Calculated properties

trigonal WNbCSn (P3̄m1) / PBEsol+DMFT / electronic heat capacity coefficient γ: 5.744 mJ/(mol K²)
orthorhombic CsPrHgSe₃ (Cmcm) / r2SCAN+rVV10 / vibrational entropy (50 K): 60.0 J/(mol K) / vibrational entropy (100 K): 132.0 J/(mol K) / vibrational entropy (200 K): 225.0 J/(mol K) / vibrational entropy (298 K): 282.6 J/(mol K) / vibrational entropy (600 K): 385.8 J/(mol K) / vibrational entropy (1000 K): 462.0 J/(mol K)
monoclinic Ag₅Au₆Zn (C2/m) / DFT-r2SCAN / energy above hull: 42 meV/atom / cohesive energy: 3.09 eV/atom / states at Fermi level: 0.29 per eV per atom / unenhanced Sommerfeld coefficient: 8.2 mJ/(mol K²) / density: 14.41 g/cm³ / formation energy with spin-orbit coupling: -0.067 eV/atom
Ag5Br8 (C2/m) / r2SCAN+rVV10 / energy above hull: 18 meV/atom / cohesive energy: 2.47 eV/atom / states at Fermi level: 0.56 per eV per atom / unenhanced Sommerfeld coefficient: 17.2 mJ/(mol K²) / density: 5.67 g/cm³
triclinic FeB₂O₄ (P1̄) / r2SCAN+U / isochoric heat capacity (50 K): 7.0 J/(mol K) / isochoric heat capacity (100 K): 26.6 J/(mol K) / isochoric heat capacity (200 K): 65.1 J/(mol K) / isochoric heat capacity (298 K): 95.9 J/(mol K) / isochoric heat capacity (600 K): 143.5 J/(mol K) / isochoric heat capacity (1000 K): 161.7 J/(mol K)
LaMgAgSn2 (I-4m2) / DFT-r2SCAN / energy above hull: 41 meV/atom / cohesive energy: 3.51 eV/atom / states at Fermi level: 0.64 per eV per atom / unenhanced Sommerfeld coefficient: 7.55 mJ/(mol K²) / density: 6.61 g/cm³ / formation energy with spin-orbit coupling: -0.504 eV/atom
Ni2PtTe6 (R-3) / DFT-r2SCAN / mean linear thermal expansion coefficient at 300 K: 10.61 10⁻⁶/K / mean Grüneisen parameter at 300 K: 0.633 / heat capacity at constant pressure at 300 K: 220.68 J/(mol K) / entropy at 298.15 K: 362.25 J/(mol K)
trigonal La₄Ag₃Zn₂ (P3̄m1) / DFT-r2SCAN / energy above hull: 80 meV/atom / cohesive energy: 3.26 eV/atom / states at Fermi level: 0.76 per eV per atom / unenhanced Sommerfeld coefficient: 16.20 mJ/(mol K²) / density: 7.29 g/cm³
cubic La₁₂Ni₆Bi (Im3̄) / DFT-r2SCAN / energy above hull: 8 meV/atom / cohesive energy: 4.41 eV/atom / states at Fermi level: 1.21 per eV per atom / unenhanced Sommerfeld coefficient: 54.3 mJ/(mol K²) / density: 6.80 g/cm³ / formation energy with spin-orbit coupling: -0.332 eV/atom
AgAlTeSe (I212121) / r2SCAN+rVV10 / isochoric heat capacity (50 K): 41.6 J/(mol K) / isochoric heat capacity (100 K): 66.8 J/(mol K) / isochoric heat capacity (200 K): 86.8 J/(mol K) / isochoric heat capacity (298 K): 93.2 J/(mol K) / isochoric heat capacity (600 K): 98.0 J/(mol K) / isochoric heat capacity (1000 K): 99.2 J/(mol K)
monoclinic Ca₂MgRuO₆ (P2₁/c) / DFT-r2SCAN / vibrational entropy (50 K): 7 J/(mol K) / vibrational entropy (100 K): 38 J/(mol K) / vibrational entropy (200 K): 116 J/(mol K) / vibrational entropy (298 K): 186 J/(mol K) / vibrational entropy (600 K): 338 J/(mol K) / vibrational entropy (1000 K): 460 J/(mol K)
rhombohedral GaAlS₃ (R32) / DFT-r2SCAN / lowest optical phonon at the zone centre (negative if imaginary): 97.91 cm⁻¹ / mean linear thermal expansion coefficient at 300 K: 9.819 10⁻⁶/K / mean Grüneisen parameter at 300 K: 1.458 / heat capacity at constant pressure at 300 K: 111.20 J/(mol K) / entropy at 298.15 K: 122.70 J/(mol K)